Calculated properties

compound; space group; functional; calculated E_onset − Eg [eV]; direct absorption onset at α = 10 μm⁻¹ [eV]; absorption coefficient at 589 nm from direct transitions [per μm]; ideal solar cell efficiency η (thickness L = 0.5 μm, direct absorption) [%]
rhombohedral Ti₄Fe₈GeSi₃; R3̄m; r2SCAN shifted to the HSE06 gap; 0.10; 2.35; 6.0; 21.5
tetragonal Rb₂CaEuP₂; P4̄m2; r2SCAN+rVV10 shifted to the HSE06 gap; 0.15; 2.01; 14; 26.7
monoclinic Cs₂PbI₄; C2/m; r2SCAN shifted to the HSE06 gap + spin-orbit coupling; 0.17; 3.05; 0.00; 8.3
monoclinic Cs₂AmCl₈; C2/m; r2SCAN+rVV10 shifted to the HSE06 gap; 0.03; 3.34; 0.00; 16.2
tetragonal Hg₂SiTe₄; I4̄2m; r2SCAN shifted to the HSE06 gap + spin-orbit coupling; 0.14; 2.10; 10; 29.5
tetragonal Ba₅PtSe₄; I4/mmm; r2SCAN+rVV10 shifted to the HSE06 gap; 0.00; 2.77; 6.5; 25.3
triclinic InSe₃; P1; r2SCAN+rVV10 shifted to the HSE06 gap; 0.03; 2.37; 3.8; 30.3
trigonal MnPoI₆; P3̄1m; r2SCAN+U+rVV10 shifted to the HSE06 gap; 0.12; 2.65; 0.00; 12.2
tetragonal K₃Re₂NCl₁₀; I4/mmm; r2SCAN+rVV10 shifted to the HSE06 gap; 0.37; 2.48; 0.00; 7.1
rhombohedral TlLaTeS; R3̄m; r2SCAN+rVV10 shifted to the HSE06 gap; 0.52; 2.52; 0.32; 13.8
orthorhombic Li₂BaPH; Cmcm; r2SCAN shifted to the HSE06 gap; 0.36; 2.78; 0.57; 15.5
orthorhombic Ag₂SnGeSe₄; Pmn2₁; r2SCAN+rVV10 shifted to the HSE06 gap; 0.19; 1.76; 21; 24.8